DFT results

Li2TaVS4 (space group P-6m2) was studied in r²SCAN, where its net spin moment equals 0.0 μB per atom.